Computed values

r²SCAN gives Sc2Rh5Te (Pbam) a C_abs/V of a small sphere in water (400–700 nm) of 11 μm²/μm³ and a C_abs/V of a small sphere in water (700–1350 nm) of 3.3 μm²/μm³.

r²SCAN gives NbVB4 (Immm) a C_abs/V of a small sphere in water (400–700 nm) of 20 μm²/μm³ and a C_abs/V of a small sphere in water (700–1350 nm) of 3.1 μm²/μm³.

r²SCAN gives ZrVMo₁₄ (Cmmm) a C_abs/V of a small sphere in water (400–700 nm) of 9.6 μm²/μm³ and a C_abs/V of a small sphere in water (700–1350 nm) of 3.7 μm²/μm³.

r²SCAN gives AgGa5Sn (P4/mmm) a C_abs/V of a small sphere in water (400–700 nm) of 5.7 μm²/μm³ and a C_abs/V of a small sphere in water (700–1350 nm) of 1.3 μm²/μm³.

r²SCAN predicts that EuFe₂Si₂ (I4/mmm) has a C_abs/V of a small sphere in water (400–700 nm) of 17 μm²/μm³ and a C_abs/V of a small sphere in water (700–1350 nm) of 5.9 μm²/μm³.

r²SCAN predicts that Ba₂Pd₄ZnIn₃ (P4̄m2) has a C_abs/V of a small sphere in water (400–700 nm) of 32 μm²/μm³ and a C_abs/V of a small sphere in water (700–1350 nm) of 5.1 μm²/μm³.

r²SCAN predicts that Lu₃Tl₅ (Cmcm) has a C_abs/V of a small sphere in water (400–700 nm) of 15 μm²/μm³ and a C_abs/V of a small sphere in water (700–1350 nm) of 3.6 μm²/μm³.

r²SCAN gives CaNi₂Cu₄ (I4/mmm) a C_abs/V of a small sphere in water (400–700 nm) of 18 μm²/μm³ and a C_abs/V of a small sphere in water (700–1350 nm) of 5.0 μm²/μm³.

r²SCAN predicts that SmNiGe₂ (Cmcm) has a C_abs/V of a small sphere in water (400–700 nm) of 15 μm²/μm³ and a C_abs/V of a small sphere in water (700–1350 nm) of 6.7 μm²/μm³.

r²SCAN gives K₂TaTe₃O₁₂ (R3̄m) a C_abs/V of a small sphere in water (400–700 nm) of 3.0 μm²/μm³ and a C_abs/V of a small sphere in water (700–1350 nm) of 9.0 μm²/μm³.

r²SCAN gives Ca₂ZnP (Amm2) a C_abs/V of a small sphere in water (400–700 nm) of 14 μm²/μm³ and a C_abs/V of a small sphere in water (700–1350 nm) of 8.9 μm²/μm³.

r²SCAN gives ordered CuSn₀.₅Si₀.₅As₂ (I4̄) a C_abs/V of a small sphere in water (400–700 nm) of 14 μm²/μm³ and a C_abs/V of a small sphere in water (700–1350 nm) of 13 μm²/μm³.

r²SCAN predicts that Y₃Mg₂Cu₇ (R3̄m) has a C_abs/V of a small sphere in water (400–700 nm) of 30 μm²/μm³ and a C_abs/V of a small sphere in water (700–1350 nm) of 4.3 μm²/μm³.

r²SCAN predicts that Sc2GaGe2 (P4/mbm) has a C_abs/V of a small sphere in water (400–700 nm) of 11 μm²/μm³ and a C_abs/V of a small sphere in water (700–1350 nm) of 4.6 μm²/μm³.

r2SCAN+rVV10 gives Eu₅Bi₃ (P6₃/mcm) a C_abs/V of a small sphere in water (400–700 nm) of 12 μm²/μm³ and a C_abs/V of a small sphere in water (700–1350 nm) of 4.6 μm²/μm³.

r²SCAN gives LuCuAs2 (P4/nmm) a C_abs/V of a small sphere in water (400–700 nm) of 16 μm²/μm³ and a C_abs/V of a small sphere in water (700–1350 nm) of 5.8 μm²/μm³.

r²SCAN gives ScMg2Rh5P2 (P4/mbm) a C_abs/V of a small sphere in water (400–700 nm) of 17 μm²/μm³ and a C_abs/V of a small sphere in water (700–1350 nm) of 5.0 μm²/μm³.

r²SCAN predicts that Ca₂PtCuN (P4/mmm) has a C_abs/V of a small sphere in water (400–700 nm) of 16 μm²/μm³ and a C_abs/V of a small sphere in water (700–1350 nm) of 2.6 μm²/μm³.

r²SCAN predicts that Zr₂NiZn₆ (P3̄m1) has a C_abs/V of a small sphere in water (400–700 nm) of 18 μm²/μm³ and a C_abs/V of a small sphere in water (700–1350 nm) of 5.3 μm²/μm³.

r²SCAN gives Ti₅Ru₆Sn (Immm) a C_abs/V of a small sphere in water (400–700 nm) of 6.6 μm²/μm³ and a C_abs/V of a small sphere in water (700–1350 nm) of 1.7 μm²/μm³.

r²SCAN predicts that SmRe2 (P63/mmc) has a C_abs/V of a small sphere in water (400–700 nm) of 12 μm²/μm³ and a C_abs/V of a small sphere in water (700–1350 nm) of 3.2 μm²/μm³.

r²SCAN predicts that BaAg₈Al₄ (I4/mmm) has a C_abs/V of a small sphere in water (400–700 nm) of 19 μm²/μm³ and a C_abs/V of a small sphere in water (700–1350 nm) of 4.2 μm²/μm³.

r²SCAN gives V₄C₃As (P6₃/mmc) a C_abs/V of a small sphere in water (400–700 nm) of 15 μm²/μm³ and a C_abs/V of a small sphere in water (700–1350 nm) of 3.5 μm²/μm³.

r²SCAN gives CaPd₂Au (R3̄m) a C_abs/V of a small sphere in water (400–700 nm) of 20 μm²/μm³ and a C_abs/V of a small sphere in water (700–1350 nm) of 4.6 μm²/μm³.

r²SCAN gives Ni₄InSi (Pmc2₁) a C_abs/V of a small sphere in water (400–700 nm) of 21 μm²/μm³ and a C_abs/V of a small sphere in water (700–1350 nm) of 4.7 μm²/μm³.

r²SCAN gives Sr₂AuGa₇ (P4̄m2) a C_abs/V of a small sphere in water (400–700 nm) of 13 μm²/μm³ and a C_abs/V of a small sphere in water (700–1350 nm) of 5.9 μm²/μm³.

r²SCAN predicts that YScZr₂N₄ (Imma) has a C_abs/V of a small sphere in water (400–700 nm) of 40 μm²/μm³ and a C_abs/V of a small sphere in water (700–1350 nm) of 4.2 μm²/μm³.

r²SCAN predicts that Mg₁₄ZrCu (P6̄m2) has a C_abs/V of a small sphere in water (400–700 nm) of 11 μm²/μm³ and a C_abs/V of a small sphere in water (700–1350 nm) of 2.4 μm²/μm³.

r²SCAN predicts that TiPdAg (I4mm) has a C_abs/V of a small sphere in water (400–700 nm) of 12 μm²/μm³ and a C_abs/V of a small sphere in water (700–1350 nm) of 4.9 μm²/μm³.

r²SCAN predicts that Ba₂Rh₂In₃ (C2/m) has a C_abs/V of a small sphere in water (400–700 nm) of 19 μm²/μm³ and a C_abs/V of a small sphere in water (700–1350 nm) of 6.7 μm²/μm³.

r²SCAN predicts that TbNiGe₃ (Cmmm) has a C_abs/V of a small sphere in water (400–700 nm) of 14 μm²/μm³ and a C_abs/V of a small sphere in water (700–1350 nm) of 4.3 μm²/μm³.

r²SCAN gives VMo₅ (Cmmm) a C_abs/V of a small sphere in water (400–700 nm) of 9.6 μm²/μm³ and a C_abs/V of a small sphere in water (700–1350 nm) of 3.8 μm²/μm³.